r2SCAN meta-GGA run on MgRh5Ga4 (P4/mmm) finished: reflectance at 450 nm = 48 %, reflectance at 550 nm = 50 %, reflectance at 633 nm = 49 %, reflectance at 650 nm = 49 %
r²SCAN+rVV10 run on rhombohedral Rb₃Tm₃NpS₈ (R-3m) (remark: 4f levels left out) finished: E_hull = 1 meV atom⁻¹, density = 4.99 g cm⁻³, total magnetic moment without the 4f contribution = 3 μB per formula unit
DFT-LDA run on orthorhombic TiMoPtSi₃ (Amm2) finished: density of states within about 0.2 eV of the Fermi energy = 0.586 states/eV per atom
r2SCAN meta-GGA run on Na3Rh3SnO8 (R-3m) finished: E_hull = 41 meV atom⁻¹, crystal binding energy relative to isolated atoms = 4.45 eV per atom, density = 5.85 g cm⁻³, DFT+SOC formation energy = -1.414 eV per atom